First-principles data

According to r2SCAN+rVV10 with HSE06 band edges, tetragonal Sr3Ti2O7(001) deposited on monoclinic HfS3(001) has a valence band offset Ev(film) − Ev(substrate) of 1.00 eV and a conduction band offset Ec(film) − Ec(substrate) of 2.52 eV.